Calculated properties

formula	symmetry	theory	energy relative to the Fmmm ordering [meV per atom]
Cs2Ca2H2Cl3F	C2/m	PBEsol	-0.690